Ba$_2$Pt$_4$Sn$_3$Ge (space group #115), 119Sn Mössbauer resonance / DFT-r2SCAN / ⟨δ⟩ relative to CaSnO$_3$ or SnO$_2$ 1.81 mm/s